Calculated properties

Sc6Zr2Ag in #189 by DFT-r2SCAN (remark: metallic, and in good metals electrons carry most of the heat) → bulk-to-shear modulus ratio 1.90, longitudinal wave speed cL 5.10 km s⁻¹, sound velocity vT (shear mode) 2.83 km s⁻¹, mean sound speed 3.16 km s⁻¹, ΘD 329 K, lower limit of lattice thermal conductivity 0.73 W m⁻¹ K⁻¹
zinc-blende ZnSe by r2SCAN with spin–orbit coupling → electrical conductivity per relaxation time σ/τ of the undoped material at 900 K 9.5e-05 ×10¹⁸ per Ω m s
K2TlAs in Amm2 by CAM-B3LYP → theoretical lowest direct bandgap 2.916 eV
1T-tantalum(IV) selenide in #164, +1.6% uniaxial strain along [11-20], other dimensions held by rev-vdW-DF2 → min. optical phonon freq. at Γ (imag. as negative) 144.9 1/cm
Y2HfPt9 in #123 by DFT-r2SCAN → B0 203 GPa
SrCaAgSb in #216 by MACE-MPA-0 (machine-learned potential) (remark: without LO-TO splitting) → highest optical phonon frequency at Γ 136 1/cm
InGeO3 in #162 by DFT-r2SCAN (remark: without LO-TO splitting) → highest optical phonon frequency at Γ 772 1/cm
C28H18N4O8Zn2 in #2 by r2SCAN+rVV10 → stiffness coefficient c24 3.6 GPa, stiffness coefficient c25 8.0 GPa, stiffness coefficient c26 6.5 GPa, stiffness coefficient c34 3.4 GPa, stiffness coefficient c35 12.2 GPa, stiffness coefficient c36 6.2 GPa